Computed values

Calculations on Hf6MnSb2 [P-62m, hexagonal] with r2SCAN meta-GGA yield a distance to the convex hull of 0.0 meV atom⁻¹, an energy of cohesion of 5.60 eV per atom, a density of states at the Fermi energy of 0.41 per eV per atom, a Sommerfeld parameter γ from the bare DOS at E_F of 8.73 mJ/(mol K²), a crystal density of 12.1 g cm⁻³ and a formation enthalpy with spin-orbit coupling of -0.436 eV per atom.

Calculations on amorphous Si35Al26Mg23B16 oxynitride with 47% N with r2SCAN+rVV10 (remark: a learned potential made the glass) yield a vibrational entropy at 300 K of 1.50 k_B per atom and an energy of zero-point motion of 102 meV atom⁻¹.

Calculations on Y8CP3S3 [R-3m, rhombohedral] with r2SCAN meta-GGA yield a distance to the convex hull of 40 meV atom⁻¹, an energy of cohesion of 5.75 eV per atom, a density of states at the Fermi energy of 0.36 per eV per atom, a Sommerfeld parameter γ from the bare DOS at E_F of 12.8 mJ/(mol K²) and a crystal density of 4.43 g cm⁻³.

Calculations on Zr3Cu4Si6 [I4/mmm, tetragonal] with r2SCAN meta-GGA yield a phonon entropy S_ph(50 K) of 16 J/(mol K), a phonon entropy S_ph(100 K) of 82 J/(mol K), a phonon entropy S_ph(200 K) of 224 J/(mol K), a phonon entropy S_ph(298 K) of 333 J/(mol K), a phonon entropy S_ph(600 K) of 546 J/(mol K) and a phonon entropy S_ph(1000 K) of 708 J/(mol K).

Calculations on CoPtGa2O6 [Pnnm] with PET-OMat, harmonic, on a structure that the potential relaxed and DFT didn't yield a first phononic band gap edge ratio from a machine-learned interatomic potential (upper/lower, 1 when there is no gap) of 1, a ZPE (MLIP) of 66.8 meV atom⁻¹ and a vibrational contribution to the entropy at T = 298 K (ML potential) of 187 J/(mol K).

With r2SCAN meta-GGA, we obtain for MnNi2 [I4_1/amd, tetragonal] a distance to the convex hull of 40 meV atom⁻¹, an energy of cohesion of 4.37 eV per atom, a density of states at the Fermi energy of 0.51 per eV per atom, a Sommerfeld parameter γ from the bare DOS at E_F of 3.63 mJ/(mol K²) and a crystal density of 8.29 g cm⁻³.

Calculations on BeSnPAs [I2_12_12_1, orthorhombic] with PET-OMAD-S (machine-learned potential) yield a lowest ω_opt(Γ) (< 0 if imaginary) of 85.22 cm-1, a mean coefficient of linear thermal expansion at T = 300 K of 4.562 ppm/K, a Grüneisen parameter at 300 K of 0.549, a heat capacity at constant pressure (300 K) of 84.72 J/(mol K) and a S at 298.15 K of 107.32 J/(mol K).

With r2SCAN, quasi-harmonic to first order, at constant pressure, with the electrons' part, if any, we obtain for Ca3MgAl6O13 [R3m, rhombohedral] a r2SCAN isobaric heat capacity at 300 K of 398 J/(mol K).

Calculations on Y6Bi2SbTe3 [C2/m, monoclinic] with r2SCAN+rVV10 yield a distance to the convex hull of 6 meV atom⁻¹, an energy of cohesion of 4.87 eV per atom, a density of states at the Fermi energy of 0.39 per eV per atom, a Sommerfeld parameter γ from the bare DOS at E_F of 11.0 mJ/(mol K²), a crystal density of 6.76 g cm⁻³ and a formation enthalpy with spin-orbit coupling of -1.407 eV per atom.

Calculations on body-centered cubic Pd with r2SCAN meta-GGA yield a distance to the convex hull of 54 meV atom⁻¹, an energy of cohesion of 4.05 eV per atom, a density of states at the Fermi energy of 1.23 per eV per atom, a Sommerfeld parameter γ from the bare DOS at E_F of 2.91 mJ/(mol K²) and a crystal density of 11.75 g cm⁻³. In the lab, Pd (Fm-3m) shows a cohesive energy of 376 kJ/mol (0 K), a Sommerfeld coefficient of 9.57 mJ/(mol K²) (calorimetric, 99.999% pure, fit below 5 K) and a density of 12.02 g/cm³ (at STP).

With r2SCAN meta-GGA, we obtain for heidornite (Na2Ca3B5O8(SO4)2(OH)2Cl) a phonon entropy S_ph(50 K) of 36 J/(mol K), a phonon entropy S_ph(100 K) of 139 J/(mol K), a phonon entropy S_ph(200 K) of 343 J/(mol K), a phonon entropy S_ph(298 K) of 518 J/(mol K), a phonon entropy S_ph(600 K) of 927 J/(mol K) and a phonon entropy S_ph(1000 K) of 1297 J/(mol K).

With r2SCAN meta-GGA, we obtain for BaMgAu [P4/nmm, tetragonal] a distance to the convex hull of 1 meV atom⁻¹, an energy of cohesion of 2.97 eV per atom, a density of states at the Fermi energy of 0.75 per eV per atom, a Sommerfeld parameter γ from the bare DOS at E_F of 5.31 mJ/(mol K²), a crystal density of 6.52 g cm⁻³ and a formation enthalpy with spin-orbit coupling of -0.596 eV per atom.

Calculations on VPd3 [Pmmn, orthorhombic] with r2SCAN meta-GGA yield a distance to the convex hull of 0.0 meV atom⁻¹, an energy of cohesion of 4.52 eV per atom, a density of states at the Fermi energy of 0.68 per eV per atom, a Sommerfeld parameter γ from the bare DOS at E_F of 6.44 mJ/(mol K²) and a crystal density of 10.59 g cm⁻³.

Calculations on MgPd7Si2 [I4/mmm] with r2SCAN meta-GGA yield a distance to the convex hull of 14 meV atom⁻¹, an energy of cohesion of 4.61 eV per atom, a density of states at the Fermi energy of 0.24 per eV per atom, a Sommerfeld parameter γ from the bare DOS at E_F of 5.6 mJ/(mol K²) and a crystal density of 8.99 g cm⁻³.

Calculations on rhombohedral V2O3 (+2.25% [0001]/[11-20] shear strain) with PBEsol+DMFT yield an electronic specific-heat coefficient γ of 77.65 mJ/(mol K²).

With r2SCAN meta-GGA, we obtain for RhTi6N4 [Cmcm] a distance to the convex hull of 28 meV atom⁻¹, an energy of cohesion of 6.40 eV per atom, a density of states at the Fermi energy of 0.50 per eV per atom, a Sommerfeld parameter γ from the bare DOS at E_F of 12.9 mJ/(mol K²) and a crystal density of 5.99 g cm⁻³.

With r2SCAN+U, we obtain for CaBiFe2O6 [R3, rhombohedral] a distance to the convex hull of 38 meV atom⁻¹, a density of states at the Fermi energy of 0.06 per eV per atom, a Sommerfeld parameter γ from the bare DOS at E_F of 1.4 mJ/(mol K²), a crystal density of 6.34 g cm⁻³ and a formation enthalpy with spin-orbit coupling of -1.819 eV per atom.

Calculations on NaBa6 [P-1, triclinic] with r2SCAN meta-GGA yield a distance to the convex hull of 20 meV atom⁻¹, an energy of cohesion of 1.90 eV per atom, a density of states at the Fermi energy of 0.82 per eV per atom, a Sommerfeld parameter γ from the bare DOS at E_F of 13.58 mJ/(mol K²) and a crystal density of 3.16 g cm⁻³.

Calculations on Sc6Pt5Ga [P2/m] with r2SCAN meta-GGA yield a distance to the convex hull of 24 meV atom⁻¹, an energy of cohesion of 5.82 eV per atom, a density of states at the Fermi energy of 0.55 per eV per atom, a Sommerfeld parameter γ from the bare DOS at E_F of 15.6 mJ/(mol K²), a crystal density of 10.15 g cm⁻³ and a formation enthalpy with spin-orbit coupling of -1.183 eV per atom.

Calculations on FeCu2In4 [Fmmm, orthorhombic] with PBEsol+DMFT yield an electronic specific-heat coefficient γ of 54.803 mJ/(mol K²).

Calculations on MnRuRhZn [F-43m, cubic] with r2SCAN meta-GGA yield a distance to the convex hull of 63 meV atom⁻¹, an energy of cohesion of 4.35 eV per atom, a density of states at the Fermi energy of 0.56 per eV per atom, a Sommerfeld parameter γ from the bare DOS at E_F of 5.24 mJ/(mol K²) and a crystal density of 10.15 g cm⁻³.

With r2SCAN meta-GGA, we obtain for Cu2Cd Laves phase [P6_3/mmc, hexagonal] a distance to the convex hull of 10 meV atom⁻¹, an energy of cohesion of 2.95 eV per atom, a density of states at the Fermi energy of 0.33 per eV per atom, a Sommerfeld parameter γ from the bare DOS at E_F of 2.37 mJ/(mol K²) and a crystal density of 9.28 g cm⁻³.

Calculations on the (001) surface plane of Co5Ni2 [C2/m, monoclinic] (5.4 Å thin film) with PBEsol+DMFT yield an electronic specific-heat coefficient γ of 304.50 mJ/(mol K²).

With r2SCAN meta-GGA, we obtain for LaRhSi3 [I4mm, tetragonal] a distance to the convex hull of 0.0 meV atom⁻¹, an energy of cohesion of 5.54 eV per atom, a density of states at the Fermi energy of 0.36 per eV per atom, a Sommerfeld parameter γ from the bare DOS at E_F of 4.20 mJ/(mol K²) and a crystal density of 6.01 g cm⁻³. As measured, it has a Sommerfeld coefficient of 6.05 mJ/(mol K²) (normal state).

With r2SCAN meta-GGA, we obtain for Nb12InSb3 [Pmmm, orthorhombic] a distance to the convex hull of 14 meV atom⁻¹, an energy of cohesion of 5.73 eV per atom, a density of states at the Fermi energy of 1.06 per eV per atom, a Sommerfeld parameter γ from the bare DOS at E_F of 40.0 mJ/(mol K²), a crystal density of 8.95 g cm⁻³ and a formation enthalpy with spin-orbit coupling of -0.280 eV per atom.

Calculations on Sc2Ag3Sn3 [Pmmm, orthorhombic] with r2SCAN meta-GGA yield a distance to the convex hull of 57 meV atom⁻¹, an energy of cohesion of 3.62 eV per atom, a density of states at the Fermi energy of 0.33 per eV per atom, a Sommerfeld parameter γ from the bare DOS at E_F of 6.24 mJ/(mol K²), a crystal density of 7.73 g cm⁻³ and a formation enthalpy with spin-orbit coupling of -0.317 eV per atom.

Calculations on VZn2Ga [P4/mmm] with PBEsol+DMFT yield an electronic specific-heat coefficient γ of 4.120 mJ/(mol K²).

Calculations on a-Ge48As13Te39 with r2SCAN+rVV10 (remark: a learned potential made the glass) yield a vibrational entropy at 300 K of 5.15 k_B per atom and an energy of zero-point motion of 23.6 meV atom⁻¹.

With r2SCAN meta-GGA, we obtain for Ba8MgZn2 [C2/m, monoclinic] a distance to the convex hull of 47 meV atom⁻¹, an energy of cohesion of 1.95 eV per atom, a density of states at the Fermi energy of 0.90 per eV per atom, a Sommerfeld parameter γ from the bare DOS at E_F of 23.3 mJ/(mol K²) and a crystal density of 4.02 g cm⁻³.

With r2SCAN meta-GGA, we obtain for Ca3Ga4Ge4 [C2/m] a distance to the convex hull of 85 meV atom⁻¹, an energy of cohesion of 3.45 eV per atom, a density of states at the Fermi energy of 0.25 per eV per atom, a Sommerfeld parameter γ from the bare DOS at E_F of 6.6 mJ/(mol K²) and a crystal density of 4.76 g cm⁻³.

With r2SCAN+rVV10, we obtain for Ba3Ag4As4 [Immm, orthorhombic] a distance to the convex hull of 33 meV atom⁻¹, an energy of cohesion of 3.63 eV per atom, a density of states at the Fermi energy of 0.12 per eV per atom, a Sommerfeld parameter γ from the bare DOS at E_F of 3.1 mJ/(mol K²) and a crystal density of 7.07 g cm⁻³.

Calculations on Pd2CrO6 [P-1, triclinic] with r2SCAN+rVV10 yield a C_V at 50 K of 18.9 J/(mol K), a C_V at 100 K of 49.5 J/(mol K), a C_V at 200 K of 118.8 J/(mol K), a C_V at 298 K of 162.0 J/(mol K), a C_V at 600 K of 205.2 J/(mol K) and a C_V at 1000 K of 216.9 J/(mol K).